* calcium cobalt nitride (CaCo₂N₂) (space group I4/mcm): r2SCAN meta-GGA unscreened Drude ħω_p 2.47 eV, minimum Drude plasma frequency over polarization directions 0.67 eV, energy of the lowest plasmon mode 12.39 eV, total solar absorptance of an opaque surface 54 %, spectral width of the indefinite-permittivity range 0.35 eV
* palladium gold phosphide (Pd₅AuP) (space group P4/mmm): r2SCAN meta-GGA unscreened Drude ħω_p 4.17 eV, minimum Drude plasma frequency over polarization directions 3.57 eV, localised surface plasmon Q factor (−ε1/ε2) for 633 nm light 0.26, total solar absorptance of an opaque surface 38 %, light transmittance τv of a 10 nm layer 27 %, spectral width of the indefinite-permittivity range 0.00 eV
* V₄GeC₂As (space group P6̄m2): r2SCAN meta-GGA unscreened Drude ħω_p 3.91 eV, minimum Drude plasma frequency over polarization directions 3.49 eV, energy of the lowest plasmon mode 22.24 eV, localised surface plasmon Q factor (−ε1/ε2) for 633 nm light 0.09, total solar absorptance of an opaque surface 43 %, light transmittance τv of a 10 nm layer 28 %
* Au₅SiSb (space group P4/mmm): r2SCAN meta-GGA unscreened Drude ħω_p 5.47 eV, minimum Drude plasma frequency over polarization directions 3.80 eV, energy of the lowest plasmon mode 12.58 eV, localised surface plasmon Q factor (−ε1/ε2) for 633 nm light 0.23, total solar absorptance of an opaque surface 33 %, light transmittance τv of a 10 nm layer 15 %
* scandium rhodium germanide (ScRh₂Ge) (space group I4/mmm): r2SCAN meta-GGA unscreened Drude ħω_p 4.98 eV, minimum Drude plasma frequency over polarization directions 2.33 eV, energy of the lowest plasmon mode 14.33 eV, total solar absorptance of an opaque surface 46 %, light transmittance τv of a 10 nm layer 25 %, spectral width of the indefinite-permittivity range 0.36 eV
* Nb₅Ir₄Ga intermetallic (space group P4/mmm): r2SCAN meta-GGA unscreened Drude ħω_p 5.99 eV, minimum Drude plasma frequency over polarization directions 4.92 eV, energy of the lowest plasmon mode 13.72 eV, total solar absorptance of an opaque surface 39 %, light transmittance τv of a 10 nm layer 13 %, spectral width of the indefinite-permittivity range 0.00 eV
* ScZnSn intermetallic (space group P6₃/mmc): r2SCAN meta-GGA unscreened Drude ħω_p 4.09 eV, minimum Drude plasma frequency over polarization directions 3.63 eV, energy of the lowest plasmon mode 14.22 eV, localised surface plasmon Q factor (−ε1/ε2) for 633 nm light 0.04, total solar absorptance of an opaque surface 43 %, light transmittance τv of a 10 nm layer 25 %
* lanthanum actinium copper sulfide (LaAcCuS₄) (space group P2₁/m): r2SCAN meta-GGA unscreened Drude ħω_p 2.86 eV, minimum Drude plasma frequency over polarization directions 0.07 eV, interband transition threshold 1.12 eV, total solar absorptance of an opaque surface 69 %, light transmittance τv of a 10 nm layer 75 %, spectral width of the indefinite-permittivity range 1.28 eV
* Sc6PdP2Se3 (space group C2/m): r2SCAN meta-GGA unscreened Drude ħω_p 2.67 eV, minimum Drude plasma frequency over polarization directions 2.19 eV, energy of the lowest plasmon mode 16.89 eV, total solar absorptance of an opaque surface 56 %, light transmittance τv of a 10 nm layer 52 %, spectral width of the indefinite-permittivity range 0.00 eV
* Zr₆AlSn₂ intermetallic (space group P6̄2m): r2SCAN meta-GGA unscreened Drude ħω_p 2.64 eV, minimum Drude plasma frequency over polarization directions 1.77 eV, energy of the lowest plasmon mode 15.88 eV, localised surface plasmon Q factor (−ε1/ε2) for 633 nm light 0.26, total solar absorptance of an opaque surface 47 %, light transmittance τv of a 10 nm layer 33 %
* Ti₄WIr₃ intermetallic (space group I4/mmm): r2SCAN meta-GGA unscreened Drude ħω_p 3.95 eV, minimum Drude plasma frequency over polarization directions 2.99 eV, energy of the lowest plasmon mode 13.54 eV, total solar absorptance of an opaque surface 40 %, light transmittance τv of a 10 nm layer 9 %, spectral width of the indefinite-permittivity range 0.00 eV
* calcium magnesium silicide (CaMg₄Si₂) (space group P4₂/mnm): r2SCAN meta-GGA unscreened Drude ħω_p 3.02 eV, minimum Drude plasma frequency over polarization directions 2.69 eV, energy of the lowest plasmon mode 12.95 eV, total solar absorptance of an opaque surface 46 %, light transmittance τv of a 10 nm layer 18 %, spectral width of the indefinite-permittivity range 0.00 eV
* Sr₂Ag₄ZnAl₃ intermetallic (space group P4̄m2): r2SCAN meta-GGA unscreened Drude ħω_p 5.17 eV, minimum Drude plasma frequency over polarization directions 4.73 eV, energy of the lowest plasmon mode 9.51 eV, localised surface plasmon Q factor (−ε1/ε2) for 633 nm light 1.0, total solar absorptance of an opaque surface 26 %, light transmittance τv of a 10 nm layer 33 %
* Pu₂TcAu intermetallic (space group P4/mmm): r2SCAN meta-GGA unscreened Drude ħω_p 3.86 eV, minimum Drude plasma frequency over polarization directions 3.36 eV, energy of the lowest plasmon mode 12.01 eV, localised surface plasmon Q factor (−ε1/ε2) for 633 nm light 0.04, total solar absorptance of an opaque surface 37 %, light transmittance τv of a 10 nm layer 17 %
* TiPd₂Zn intermetallic (space group Pmmn): r2SCAN meta-GGA unscreened Drude ħω_p 3.70 eV, minimum Drude plasma frequency over polarization directions 3.28 eV, energy of the lowest plasmon mode 11.88 eV, localised surface plasmon Q factor (−ε1/ε2) for 633 nm light 0.00, total solar absorptance of an opaque surface 43 %, light transmittance τv of a 10 nm layer 23 %
* Y₂ScIn₉ intermetallic (space group P4/mmm): r2SCAN meta-GGA unscreened Drude ħω_p 5.86 eV, energy of the lowest plasmon mode 12.18 eV, localised surface plasmon Q factor (−ε1/ε2) for 633 nm light 0.60, total solar absorptance of an opaque surface 30 %, light transmittance τv of a 10 nm layer 17 %, spectral width of the indefinite-permittivity range 0.00 eV
* tin bismuth antimonide (Sn₅BiSb₄) (space group I4/mmm): r2SCAN+rVV10 unscreened Drude ħω_p 8.37 eV, minimum Drude plasma frequency over polarization directions 8.25 eV, energy of the lowest plasmon mode 4.99 eV, extent of the optically clear region above the plasmon energy 0.00 eV, localised surface plasmon Q factor (−ε1/ε2) for 633 nm light 1.8, total solar absorptance of an opaque surface 15 %
* Y3Mg3RhPt2 (space group P-62m): r2SCAN meta-GGA unscreened Drude ħω_p 3.10 eV, minimum Drude plasma frequency over polarization directions 2.65 eV, energy of the lowest plasmon mode 11.65 eV, localised surface plasmon Q factor (−ε1/ε2) for 633 nm light 0.48, total solar absorptance of an opaque surface 39 %, light transmittance τv of a 10 nm layer 35 %
* La₂MgAl₃ intermetallic (space group R3̄m): r2SCAN meta-GGA unscreened Drude ħω_p 3.89 eV, minimum Drude plasma frequency over polarization directions 3.21 eV, energy of the lowest plasmon mode 12.51 eV, localised surface plasmon Q factor (−ε1/ε2) for 633 nm light 0.08, total solar absorptance of an opaque surface 35 %, light transmittance τv of a 10 nm layer 17 %
* CaPd3PtB (space group P6/mmm): r2SCAN meta-GGA unscreened Drude ħω_p 3.99 eV, minimum Drude plasma frequency over polarization directions 3.54 eV, localised surface plasmon Q factor (−ε1/ε2) for 633 nm light 0.09, total solar absorptance of an opaque surface 42 %, light transmittance τv of a 10 nm layer 25 %, spectral width of the indefinite-permittivity range 0.00 eV
* Sc₃HfIr₁₂ intermetallic (space group P4/mmm): r2SCAN meta-GGA unscreened Drude ħω_p 5.78 eV, minimum Drude plasma frequency over polarization directions 5.42 eV, energy of the lowest plasmon mode 13.21 eV, localised surface plasmon Q factor (−ε1/ε2) for 633 nm light 0.24, total solar absorptance of an opaque surface 33 %, light transmittance τv of a 10 nm layer 18 %
* InZr4Se8 (space group R-3m): r2SCAN+rVV10 unscreened Drude ħω_p 1.99 eV, minimum Drude plasma frequency over polarization directions 0.78 eV, energy of the lowest plasmon mode 17.57 eV, total solar absorptance of an opaque surface 67 %, light transmittance τv of a 10 nm layer 34 %, spectral width of the indefinite-permittivity range 0.04 eV
* SrInAl intermetallic (space group Ima2): r2SCAN meta-GGA unscreened Drude ħω_p 2.62 eV, minimum Drude plasma frequency over polarization directions 2.15 eV, energy of the lowest plasmon mode 11.45 eV, total solar absorptance of an opaque surface 42 %, light transmittance τv of a 10 nm layer 14 %, spectral width of the indefinite-permittivity range 0.00 eV
* AlGeTe3 (space group Cmc21): r2SCAN+rVV10 unscreened Drude ħω_p 2.12 eV, minimum Drude plasma frequency over polarization directions 1.49 eV, energy of the lowest plasmon mode 16.50 eV, total solar absorptance of an opaque surface 64 %, light transmittance τv of a 10 nm layer 47 %, spectral width of the indefinite-permittivity range 0.00 eV
* Sc₄RhPd₂ intermetallic (space group Cmmm): r2SCAN meta-GGA unscreened Drude ħω_p 4.07 eV, minimum Drude plasma frequency over polarization directions 2.94 eV, energy of the lowest plasmon mode 10.96 eV, localised surface plasmon Q factor (−ε1/ε2) for 633 nm light 0.47, total solar absorptance of an opaque surface 43 %, light transmittance τv of a 10 nm layer 42 %
* calcium copper silicide (CaCuSi₃) (space group I4mm): r2SCAN meta-GGA unscreened Drude ħω_p 5.76 eV, minimum Drude plasma frequency over polarization directions 2.65 eV, energy of the lowest plasmon mode 15.90 eV, total solar absorptance of an opaque surface 41 %, light transmittance τv of a 10 nm layer 17 %, spectral width of the indefinite-permittivity range 0.27 eV
* Y5PdS4 (space group C2/m): r2SCAN meta-GGA unscreened Drude ħω_p 2.82 eV, minimum Drude plasma frequency over polarization directions 1.95 eV, energy of the lowest plasmon mode 12.85 eV, localised surface plasmon Q factor (−ε1/ε2) for 633 nm light 0.59, total solar absorptance of an opaque surface 45 %, light transmittance τv of a 10 nm layer 52 %
* HfZrNbPd intermetallic (space group P4mm): r2SCAN meta-GGA unscreened Drude ħω_p 5.11 eV, minimum Drude plasma frequency over polarization directions 3.97 eV, energy of the lowest plasmon mode 11.89 eV, localised surface plasmon Q factor (−ε1/ε2) for 633 nm light 0.36, total solar absorptance of an opaque surface 35 %, light transmittance τv of a 10 nm layer 22 %
* niobium beryllium silicide (NbBeSi) (space group Pnma): r2SCAN meta-GGA unscreened Drude ħω_p 4.24 eV, minimum Drude plasma frequency over polarization directions 3.37 eV, energy of the lowest plasmon mode 20.61 eV, total solar absorptance of an opaque surface 43 %, light transmittance τv of a 10 nm layer 22 %, spectral width of the indefinite-permittivity range 0.00 eV
* americium magnesium phosphide (AmMg₃P₃) (space group P6₃/mmc): r2SCAN meta-GGA unscreened Drude ħω_p 1.72 eV, minimum Drude plasma frequency over polarization directions 0.07 eV, energy of the lowest plasmon mode 15.20 eV, total solar absorptance of an opaque surface 73 %, light transmittance τv of a 10 nm layer 70 %, spectral width of the indefinite-permittivity range 0.12 eV
* RuPd₃Al₄ intermetallic (space group P4/mmm): r2SCAN meta-GGA unscreened Drude ħω_p 5.82 eV, minimum Drude plasma frequency over polarization directions 4.79 eV, energy of the lowest plasmon mode 18.88 eV, localised surface plasmon Q factor (−ε1/ε2) for 633 nm light 0.63, total solar absorptance of an opaque surface 37 %, light transmittance τv of a 10 nm layer 41 %
* CaTi₄Ir₅ intermetallic (space group P4/mmm): r2SCAN meta-GGA unscreened Drude ħω_p 3.76 eV, minimum Drude plasma frequency over polarization directions 3.48 eV, energy of the lowest plasmon mode 12.18 eV, total solar absorptance of an opaque surface 44 %, light transmittance τv of a 10 nm layer 17 %, spectral width of the indefinite-permittivity range 0.00 eV